Formula  Symmetry  Case  Functional  Calculated bandgap [eV]
Sn₂Au₂Pd₃  #166  -  HSE06 hybrid DFT  0.00
In5P3Te3  Pmm2  -  r2SCAN meta-GGA  0.00
dolomite-type MgSrC₂O₆  -  -  HSE06 hybrid DFT  7.04
PtRhFeMg(110)  #216  6.4-Å-thick slab  HSE06 hybrid DFT  0.00
Zn₃CdSe₂Te₂  #8  biaxial ε∥ = +3.6%, (001) plane  revPBE0  2.00
NbTa  #227  -  r2SCAN meta-GGA  0.00
CdHg₂S₃  #9  -  GW (G₀W₀@r2SCAN)  0.85
SrRbBr₃  #74  -  HSE06 hybrid DFT  5.57
HgCd₄Se₂Te₃  #160  ε_[11-20] = +2.4%, uniaxial  DFT (PBEsol)  0.00
WYbN₃  #15  -  HSE06 hybrid DFT  2.84
potassium metaantimonate  #148  -  HSE06 hybrid DFT  4.64
Y2Pd6B  R-3m  (0001) surface, 9.3 Å film  HSE12s  0.00